| formula | symmetry | theory | result |
|---|---|---|---|
| tetragonal MnAl$_3$N$_4$ | P$\bar{4}$m2 | DFT (r2SCAN) | magnetic moment 0.00 μB per formula unit |
| monoclinic HfW$_2$O$_6$ | P2$_1$/c | DFT (r2SCAN) | total spin moment 0.00 μB per formula unit |